First-principles data

1. Na2Ag2Cl3Br (space group P4/mmm, No. 123): DFT (PBEsol) conventional cell volume 173.4 Å³, number of formula units Z 1
2. CdMg2Bi2 (space group P-3m1, No. 164): SevenNet-l3i5 (machine-learned potential) unit-cell volume 151.3 Å³, number of formula units Z 1, volume per atom 30.26 Å³